Sr2Pd3Bi (space group R-3m) / r²SCAN / Pd quadrupolar coupling magnitude 121 MHz / highest nuclear quadrupole resonance frequency of palladium 35.6 MHz / principal EFG component Vzz at the Bi site 39.8 ×10²¹ V/m² / (Vxx − Vyy)/Vzz at the Bi site 0.00 / Bi quadrupolar coupling magnitude 406 MHz / highest nuclear quadrupole resonance frequency of bismuth 67.7 MHz
hexagonal HfCoIn (space group P-62m) / r²SCAN / In quadrupolar coupling magnitude 138 MHz / highest nuclear quadrupole resonance frequency of indium 22.8 MHz
triclinic MgCoO3 (space group P-1) / r2SCAN+U / Co quadrupolar coupling magnitude 163 MHz / highest nuclear quadrupole resonance frequency of cobalt 34.9 MHz
LaMnRuSi2 (space group I-4m2) / r²SCAN / Mn quadrupolar coupling magnitude 12.7 MHz / highest nuclear quadrupole resonance frequency of manganese 3.82 MHz / principal EFG component Vzz at the Ru site -0.99 ×10²¹ V/m² / (Vxx − Vyy)/Vzz at the Ru site 0.00 / Ru quadrupolar coupling magnitude 11.0 MHz / highest nuclear quadrupole resonance frequency of ruthenium 3.30 MHz